According to r2SCAN, Ni4SbAs (Imma) has an energy above the ground-state hull of 115 meV per atom, an atomisation energy per atom of 4.10 eV per atom, a total density of states (TDOS) at EF of 0.62 per eV per atom, a γ_band of 8.70 mJ/(mol K²), a crystal density of 8.73 g/cm^3 and a DFT+SOC formation energy of -0.095 eV per atom.
According to r2SCAN, AuSbO3 (C2/m) has a Cv (T = 50 K) of 24.0 J/(mol K), a Cv (T = 100 K) of 45.5 J/(mol K), a Cv (T = 200 K) of 76.0 J/(mol K), a Cv (T = 298 K) of 95.0 J/(mol K), a Cv (T = 600 K) of 115.0 J/(mol K) and a Cv (T = 1000 K) of 121.0 J/(mol K).
According to r2SCAN, MoNiCu (P-6m2) has an energy above the ground-state hull of 86 meV per atom, an atomisation energy per atom of 4.66 eV per atom, a total density of states (TDOS) at EF of 0.37 per eV per atom, a γ_band of 2.64 mJ/(mol K²) and a crystal density of 9.82 g/cm^3.
At the r2SCAN level, RuPt2Al3 (P4/mmm) shows an energy above the ground-state hull of 59 meV per atom, an atomisation energy per atom of 5.72 eV per atom, a total density of states (TDOS) at EF of 0.22 per eV per atom, a γ_band of 3.12 mJ/(mol K²), a crystal density of 11.37 g/cm^3 and a DFT+SOC formation energy of -0.961 eV per atom.
According to PBEsol+DMFT, NbAl3 (P4/mmm) has a coefficient of the T-linear term in the electronic heat capacity of 4.700 mJ/(mol K²).
At the r2SCAN level, AgPd2(PO4)2 (Fddd) shows a S_vib at 50 K of 20 J/(mol K), a S_vib at 100 K of 68 J/(mol K), a S_vib at 200 K of 161 J/(mol K), a S_vib at 298 K of 242 J/(mol K), a S_vib at 600 K of 421 J/(mol K) and a S_vib at 1000 K of 575 J/(mol K).
According to PBEsol+DMFT, Co2Ni3 (I4/mmm) (cell parameters taken from Rh2Ni3) has a coefficient of the T-linear term in the electronic heat capacity of 191.55 mJ/(mol K²).
According to r²SCAN+U, CuNiP2O7 (C2) has a Cv (T = 50 K) of 30 J/(mol K), a Cv (T = 100 K) of 75 J/(mol K), a Cv (T = 200 K) of 141 J/(mol K), a Cv (T = 298 K) of 180 J/(mol K), a Cv (T = 600 K) of 238 J/(mol K) and a Cv (T = 1000 K) of 258 J/(mol K).